Calculated properties

rhombohedral CrSb3S8 (R-3m) by vdW-DF-C09 → total magnetic moment 1.48 μB per formula unit